α-calcium, +3% shear strain between [001] and [110] | PET-OMat-S (machine-learned potential) | strain energy 1.645 meV per atom | shear stress component 0.417 GPa
zincblende cadmium telluride (F-43m), +1.5% biaxial strain in the (001) plane, other dimensions held | PET-OMat-S+D3(BJ) (machine-learned potential) | strain energy 3.888 meV per atom | mean biaxial stress (tension positive) 1.180 GPa
YScN2 (P4/mmm), -3% uniaxial strain along [100] | DFT (PBEsol) | strain energy 12.95 meV per atom | tension-positive uniaxial stress -10.65 GPa
antifluorite rubidium selenide, -2.25% biaxial strain in the (001) plane | revTPSS | strain energy 3.942 meV per atom | mean biaxial stress (tension positive) -0.639 GPa
rocksalt lead selenide, -1% uniaxial strain along [001] | PET-MAD-S 1.6 (machine-learned potential) | strain energy 1.094 meV per atom | tension-positive uniaxial stress -1.177 GPa
O3-NaScO2, +2% biaxial strain in the (0001) plane | PET-OMat-S (machine-learned potential) | strain energy 8.950 meV per atom | mean biaxial stress (tension positive) 5.772 GPa
zinc-blende AlP (F-43m), +1.2% shear strain between [110] and [001] | r2SCAN meta-GGA | strain energy 0.620 meV per atom | shear stress component 0.810 GPa
α-gallium, -1% uniaxial strain along [100] | DFT (PBE) (remark: doubtful) | strain energy 0.326 meV per atom
zinc-blende GaAs (F-43m), -2.4% uniaxial strain along [110] | Tersoff (force field) | strain energy 4.282 meV per atom | tension-positive uniaxial stress -2.575 GPa
antiperovskite Ca3NSb, +3.6% uniaxial strain along [001] | MACE-MPA-0 (machine-learned potential) | strain energy 8.293 meV per atom | tension-positive uniaxial stress 3.099 GPa
In2GaSb3 (Pm), -1.5% uniaxial strain along [001] | PET-OMat-S (machine-learned potential) | strain energy 1.559 meV per atom | tension-positive uniaxial stress -0.965 GPa
HfSe2, sheet, +0.5% biaxial strain in its plane | r2SCAN+SOC | strain energy 0.701 meV per atom | average in-plane stress σ_2D (+ tensile, − compressive) 0.574 N/m
Hf2Au (I4/mmm), +0.8% biaxial strain in the (001) plane | PET-OMAD-S (machine-learned potential) | strain energy 0.447 meV per atom | mean biaxial stress (tension positive) 0.454 GPa
zincblende zinc telluride, +1% biaxial strain in the (001) plane | PET-OMAD-S (machine-learned potential) | strain energy 1.065 meV per atom | mean biaxial stress (tension positive) 0.608 GPa
face-centered cubic lithium metal, +2.4% biaxial strain in the (110) plane | MEAM (force field) | strain energy 1.978 meV per atom | mean biaxial stress (tension positive) 0.610 GPa
beta-silicon carbide, -3.6% biaxial strain in the (001) plane, other dimensions held | DFT-LDA | strain energy 47.84 meV per atom | mean biaxial stress (tension positive) -22.63 GPa
KLiTe (P4/nmm), +2% uniaxial strain along [001], other dimensions held | PET-OMat-S (machine-learned potential) | strain energy 1.101 meV per atom | tension-positive uniaxial stress 0.559 GPa
wurtzite aluminum antimonide, +1.5% shear strain between [11-20] and [0001] | AM05 | strain energy 0.478 meV per atom | shear stress component 0.347 GPa
NaCl-type magnesium selenide, +3% uniaxial strain along [110] | PET-MAD-S 1.6 (machine-learned potential) | strain energy 6.032 meV per atom | tension-positive uniaxial stress 3.086 GPa
Ge4N4OS (Cm), -3% biaxial strain in the (001) plane | MACE-MPA-0 (machine-learned potential) | strain energy 16.64 meV per atom | mean biaxial stress (tension positive) -6.315 GPa
GaAlAs2 (P3m1), +1.2% uniaxial strain along [0001] | DFT (PBEsol) | strain energy 1.373 meV per atom | tension-positive uniaxial stress 1.613 GPa
zincblende aluminum arsenide, -1.6% uniaxial strain along [001] | GFN1-xTB (tight binding) | strain energy 0.797 meV per atom | tension-positive uniaxial stress -0.673 GPa
Zn2SSe (P-4m2), -3% biaxial strain in the (001) plane, other dimensions held | DFT-LDA | strain energy 21.59 meV per atom | mean biaxial stress (tension positive) -5.896 GPa
Mg2SiO4 (Fd-3m), +1.6% uniaxial strain along [001] | rigid-ion Morse (force field) | strain energy 1.662 meV per atom | tension-positive uniaxial stress 3.386 GPa